Simulation summary

- HfW2TiO8 (P2/m): PET-OMat-S (machine-learned potential) (remark: doubtful: it relaxed to a cell whose proportions differ from the given one's by over 8%) unit cell volume 144.6 Å³, number of atoms in the cell 12